Calculated properties

crystal & symmetry & theory & unit cell volume [Å³] & number of formula units Z \\
\hline
CoCu15 & P-6m2 & SevenNet-0 (machine-learned potential) & 188.8 & 1 \\